DFT results

DFT (r2SCAN) gives perovskite RhNdO3 an electronic permittivity of 9.13, an ionic permittivity of 8.70, a refractive index of 3.02, a birefringence of 0.167, a reflectance below the gap of 0.253 and an electronic polarisability of 10.6 Å³ per formula unit.

hybrid DFT (HSE06) predicts that K2NaN3H6 [P42/m] has an electronic permittivity of 2.37, a refractive index of 1.54, a birefringence of 0.013, a reflectance below the gap of 0.045 and an electronic polarisability of 11.3 Å³ per formula unit.

hybrid DFT (HSE06) predicts that VSr2N3 [C2/c] has an electronic permittivity of 5.75, a refractive index of 2.40, a birefringence of 0.159, a reflectance below the gap of 0.169 and an electronic polarisability of 14.1 Å³ per formula unit.

HSE06, on the structure from r2SCAN+U predicts that LiGdMo2O8 [P2/c] has an electronic permittivity of 4.11.

hybrid DFT (HSE06) predicts that MgGe2Se3 [Immm] has an electronic permittivity of 19.4, a refractive index of 4.41, a birefringence of 1.095, a reflectance below the gap of 0.397 and an electronic polarisability of 26.9 Å³ per formula unit.

DFT (r2SCAN) gives VCu3Te3S [R3m] an electronic permittivity of 9.48, an ionic permittivity of 0.57, a refractive index of 3.08, a birefringence of 0.151, a reflectance below the gap of 0.260 and an electronic polarisability of 34.0 Å³ per formula unit.

r2SCAN+U and HSE06 predicts that MoZnF6 [C2/m] (remark: has imaginary modes) has an electronic permittivity of 2.32, a refractive index of 1.52, a birefringence of 0.022, a reflectance below the gap of 0.043, an electronic polarisability of 8.29 Å³ per formula unit and a highest polar longitudinal frequency of 679 cm-1.

DFT (r2SCAN) predicts that aeschynite-type calcium metatantalate has an electronic permittivity of 4.56.

DFT (r2SCAN) predicts that TaTeO5 [P1] has an electronic permittivity of 5.14, an ionic permittivity of 26.1, a refractive index of 2.27, a birefringence of 0.246, a reflectance below the gap of 0.151 and an electronic polarisability of 12.0 Å³ per formula unit.

hybrid DFT (HSE06) predicts that AuCaF4 [I4/mcm] has an electronic permittivity of 2.65, a refractive index of 1.63, a birefringence of 0.086, a reflectance below the gap of 0.057 and an electronic polarisability of 7.16 Å³ per formula unit.

r2SCAN and r2SCAN+rVV10 gives Ta3In2Cl9 [C2/m] an electronic permittivity of 5.04, an ionic permittivity of 5.65, a refractive index of 2.24, a birefringence of 0.041, a reflectance below the gap of 0.147 and an electronic polarisability of 47.4 Å³ per formula unit.

DFT (r2SCAN) predicts that ZnCuLaP2 [P3m1] has an electronic permittivity of 16.0, an ionic permittivity of 9.84, a refractive index of 4.00, a birefringence of 0.176, a reflectance below the gap of 0.360 and an electronic polarisability of 19.2 Å³ per formula unit.

DFT (r2SCAN) predicts that Zn2B2O5 [P-1] has an electronic permittivity of 3.23, an ionic permittivity of 8.06, a refractive index of 1.80, a birefringence of 0.094, a reflectance below the gap of 0.081 and an electronic polarisability of 8.83 Å³ per formula unit.

hybrid DFT (HSE06) predicts that MnMg4Se5 [I-4] has an electronic permittivity of 4.44, a refractive index of 2.11, a birefringence of 0.000, a reflectance below the gap of 0.127 and an electronic polarisability of 32.9 Å³ per formula unit.

r2SCAN and r2SCAN+rVV10 gives C2H3KN8O2 [P-1] an electronic permittivity of 2.87, an ionic permittivity of 1.91, a refractive index of 1.70, a birefringence of 0.494, a reflectance below the gap of 0.067 and an electronic polarisability of 15.6 Å³ per formula unit.

hybrid DFT (HSE06) gives rock-salt GaN [Fm-3m] an electronic permittivity of 6.93, a refractive index of 2.63, a birefringence of 0.000, a reflectance below the gap of 0.202 and an electronic polarisability of 2.97 Å³ per formula unit. Measurements on GaN (P63mc) find an electronic permittivity of 5.35 and a refractive index of 2.6 (near the band-gap wavelength).

hybrid DFT (HSE06) gives O1-nickel dioxide [P-3m1] an electronic permittivity of 8.97, a refractive index of 3.00, a birefringence of 1.568, a reflectance below the gap of 0.249 and an electronic polarisability of 5.01 Å³ per formula unit.

r2SCAN+U and HSE06 predicts that TiPdNi2O6 [R3] has an electronic permittivity of 7.30, an ionic permittivity of 16.1, a refractive index of 2.70, a birefringence of 0.010, a reflectance below the gap of 0.211 and an electronic polarisability of 16.4 Å³ per formula unit.

DFT (r2SCAN) predicts that ZrLa2O5 [Pnma] has an electronic permittivity of 4.25, an ionic permittivity of 20.4, a refractive index of 2.06, a birefringence of 0.025, a reflectance below the gap of 0.120 and an electronic polarisability of 15.5 Å³ per formula unit.

hybrid DFT (HSE06) gives lithium calcium silicate (Li2CaSiO4) [I-42m] an electronic permittivity of 2.82, a refractive index of 1.68, a birefringence of 0.020, a reflectance below the gap of 0.064 and an electronic polarisability of 7.36 Å³ per formula unit.

hybrid DFT (HSE06) gives Ag6SrF8 [R-3] an electronic permittivity of 3.01, a refractive index of 1.74, a birefringence of 0.003, a reflectance below the gap of 0.072 and an electronic polarisability of 22.5 Å³ per formula unit.

DFT (r2SCAN) predicts that WNbCsO6 [Cc] has an electronic permittivity of 4.61, a lowest optical vibration at Γ of 40 cm⁻¹, a highest vibration at Γ, with the longitudinal shift of 968 cm⁻¹ and a mean frequency of the polar vibrations of 93 cm⁻¹.

DFT (r2SCAN) gives MgIn2GeO6 [R3] an electronic permittivity of 3.97, an ionic permittivity of 7.96, a refractive index of 1.99, a birefringence of 0.055, a reflectance below the gap of 0.110 and an electronic polarisability of 13.1 Å³ per formula unit.

hybrid DFT (HSE06) predicts that potassium thiogallate (KGaS2) [C2/c] has an electronic permittivity of 3.90, a refractive index of 1.97, a birefringence of 0.089, a reflectance below the gap of 0.107 and an electronic polarisability of 11.7 Å³ per formula unit.